{"formula": "NiIrGa", "sg": "Cm", "xc": "r²SCAN", "ΔEf [eV per atom]": -0.30}
{"formula": "Ti4C2SbP", "sg": "P-6m2", "xc": "r²SCAN", "ΔEf [eV per atom]": -0.99}
{"formula": "IrTe2", "sg": "No. 12", "xc": "r²SCAN", "ΔEf [eV per atom]": -0.34}
{"formula": "chalcopyrite CuGaSe2", "sg": "I-42d", "xc": "r²SCAN", "ΔEf [eV per atom]": -0.57, "lab value": "formation enthalpy -316.6 kJ/mol"}
{"formula": "Sn3GeSe4", "sg": "No. 160", "xc": "PET-MAD-S 1.6 (machine-learned potential)", "ΔEf [eV per atom]": -0.36}
{"formula": "Li6Rb5B11O22", "sg": "No. 5", "xc": "B3LYP", "ΔEf [eV per atom]": -2.57}
{"formula": "WSi2O6", "sg": "No. 15", "xc": "r²SCAN+U", "ΔEf [eV per atom]": -2.66}
{"formula": "FeNi14Zn", "sg": "Amm2", "xc": "r²SCAN", "ΔEf [eV per atom]": -0.02}
{"formula": "Zn3Ga3Sn", "sg": "P63/mmc", "xc": "r²SCAN", "ΔEf [eV per atom]": 0.13}
{"formula": "Ni4PdCu3", "sg": "P2/c", "xc": "r²SCAN", "ΔEf [eV per atom]": 0.04}
{"formula": "PtSrGe2", "sg": "No. 166", "xc": "r²SCAN+rVV10", "remark": "doubtful: it includes the strain energy of another functional's geometry", "ΔEf [eV per atom]": -0.76}
{"formula": "Al4ZnAs4Se", "sg": "No. 160", "xc": "r²SCAN", "ΔEf [eV per atom]": -0.67}
{"formula": "K2Re3S6", "sg": "C2/c", "xc": "r²SCAN", "ΔEf [eV per atom]": -0.95}
{"formula": "SnNi2Sr2Si3", "sg": "No. 8", "xc": "SevenNet-0 (machine-learned potential)", "ΔEf [eV per atom]": -0.52}
{"formula": "Ag7Pd2Ba3", "sg": "No. 166", "xc": "AM05", "remark": "doubtful: it includes the strain energy of another functional's geometry", "ΔEf [eV per atom]": -0.23}
{"formula": "wurtzite-stannite MgCu2SiS4", "xc": "r²SCAN", "ΔEf [eV per atom]": -0.85}
{"formula": "NiCu2F9", "sg": "No. 5", "xc": "r²SCAN+U", "ΔEf [eV per atom]": -1.68}
{"formula": "Ni2Fe2W", "sg": "No. 12", "xc": "r²SCAN", "ΔEf [eV per atom]": 0.08}
{"formula": "YScIn6", "sg": "P4/mmm", "xc": "r²SCAN", "ΔEf [eV per atom]": -0.46}
{"formula": "C10H4Ba2O9", "sg": "No. 15", "xc": "r²SCAN+rVV10", "ΔEf [eV per atom]": -1.22}
{"formula": "YK2SbTe4", "sg": "No. 10", "xc": "rSCAN", "remark": "doubtful: it includes the strain energy of another functional's geometry", "ΔEf [eV per atom]": -1.12}
{"formula": "TiHf2Cu6As6", "sg": "No. 162", "xc": "SOGGA11", "remark": "doubtful: it includes the strain energy of another functional's geometry", "ΔEf [eV per atom]": -0.57}
{"formula": "GaNb5O12", "sg": "P-1", "xc": "r²SCAN", "ΔEf [eV per atom]": -2.69}
{"formula": "La2NCl", "sg": "No. 166", "xc": "HSE", "ΔEf [eV per atom]": -1.70}
{"formula": "AlPdTe4", "sg": "No. 12", "xc": "optB88-vdW", "ΔEf [eV per atom]": -0.31}
{"formula": "Cu2Fr3Cl8", "sg": "No. 12", "xc": "r²SCAN+rVV10", "ΔEf [eV per atom]": -1.43}
{"formula": "Al2BaGe2", "sg": "No. 139", "xc": "HSE", "remark": "doubtful: it includes the strain energy of another functional's geometry", "ΔEf [eV per atom]": -0.44}
{"formula": "(Y0.625Lu0.375)2O3", "sg": "No. 206", "case": "chemically disordered alloy", "xc": "r²SCAN", "ΔEf [eV per atom]": -3.86}
{"formula": "Np2PaRb3Te6", "sg": "No. 12", "xc": "r²SCAN+rVV10", "ΔEf [eV per atom]": -1.33}
{"formula": "AlGa2Te3", "sg": "No. 12", "xc": "r²SCAN+rVV10", "ΔEf [eV per atom]": -0.42}
{"formula": "Zn2CdMg2S5", "sg": "No. 119", "xc": "AM05", "remark": "doubtful: it includes the strain energy of another functional's geometry", "ΔEf [eV per atom]": -0.95}
{"formula": "V2Al3", "sg": "C2/m", "xc": "r²SCAN", "ΔEf [eV per atom]": -0.28}